r2SCAN gives ordered MgIn0.25Ga0.75 in P4/mmm, tetragonal a reflectance trough wavelength of 530 nm and a dip reflectance of 32 %.

r2SCAN predicts that Mg2InSn2 in P4/mbm has a reflectance trough wavelength of 480 nm and a dip reflectance of 70 %.

r2SCAN predicts that CaAu2Si2 in P4/nmm has a reflectance trough wavelength of 520 nm and a dip reflectance of 42 %.

r2SCAN predicts that Mg4Ag5Au in C2/m, monoclinic has a reflectance trough wavelength of 580 nm and a dip reflectance of 72 %.

r2SCAN predicts that NbRhIrZn in I-4m2, tetragonal has a reflectance trough wavelength of 580 nm and a dip reflectance of 53 %.

r2SCAN gives ScCoAl2 in Cmcm, orthorhombic a reflectance trough wavelength of 630 nm and a dip reflectance of 53 %.

r2SCAN gives CaY3Mg8 in P3m1, trigonal a reflectance trough wavelength of 560 nm and a dip reflectance of 47 %.

r2SCAN predicts that LaIrGe in P213 has a reflectance trough wavelength of 410 nm and a dip reflectance of 44 %.